Calculated properties

- germanium, Cr_i diffusion, diamond-cubic, charge state +1, unpaired electrons: 5: RPA+ on HSE06's orbitals (remark: The program warned of gap_may_close) migration barrier in all three dimensions 0.42 eV
- C14H12N2O3 (Cc, no. 9): r²SCAN+rVV10 avg. Bader charge (C) 0.23 e, avg. Bader charge (H) 0.12 e, avg. Bader charge (O) -1.18 e, avg. Bader charge (N) -0.53 e